First-principles data

- BaRh2Sn (space group P63/mmc): r2SCAN computed energy band gap 0.0 eV
- NbTi2Mo3 (space group Amm2): HSE06 computed energy band gap 0.0 eV
- Cs2Li4UO6 (space group P-3m1): DD-PBE0 computed energy band gap 5.3 eV
- 2H-NbSe2: optB88-vdW computed energy band gap 0.0 eV; vs lab value: band gap 0 eV (a metal, no gap)
- K2LiFeCl6 (space group Fm-3m): r2SCAN+U computed energy band gap 2.1 eV
- FeB-type TiSi: SCAN computed energy band gap 0.0 eV; vs lab value: band gap 0 eV (metallic, no gap)
- SrMg2Sn2 (space group P4/nmm): r2SCAN computed energy band gap 0.0 eV
- SrCaN2 (space group C2/m): HSE06 computed energy band gap 1.2 eV
- ZrGe2O6 (space group P42/mnm): HSE06 computed energy band gap 4.5 eV
- Co2AgAl3 (space group P4/mmm): r2SCAN computed energy band gap 0.0 eV
- BaY2CuO5 (space group Pnma): revPBE computed energy band gap 0.9 eV
- Ba3BiP (space group Pnma): r2SCAN+rVV10 computed energy band gap 1.0 eV
- NbMnTe4 (space group P2/m), on the lattice of IrMnTe4: rVV10 computed energy band gap 0.0 eV
- InSI (space group Pmmn): HSE06 computed energy band gap 2.2 eV
- K2Cu2MnTe4 (space group C2/m): HSE06 computed energy band gap 0.0 eV
- Y3HfN4 (space group Cmmm): r2SCAN computed energy band gap 0.0 eV
- YScAg2 (space group P4/mmm): r2SCAN computed energy band gap 0.0 eV
- Ca2Ga3Si3O12F (space group P21/m): HSE06 computed energy band gap 5.7 eV
- PbB2O3F2 (space group P31m): HSE06 computed energy band gap 6.7 eV
- Cs2TaBr6 (space group P-3m1), (0001) surface, 12.5 Å film: PBEsol computed energy band gap 0.0 eV
- SrCo2GeAs (space group I4mm): r2SCAN computed energy band gap 0.0 eV
- Y5SbSe5 (space group C2/m): HSE06 computed energy band gap 0.0 eV
- Mg2Ti5C3 (space group R-3m): r2SCAN computed energy band gap 0.0 eV
- alpha-Bi2O3 (space group P21/c), +2% uniaxial strain along [100], other dimensions held: HSE06 computed energy band gap 3.3 eV; vs lab value: unstrained Bi2O3 (α, monoclinic, P21/c): band gap 2.8 eV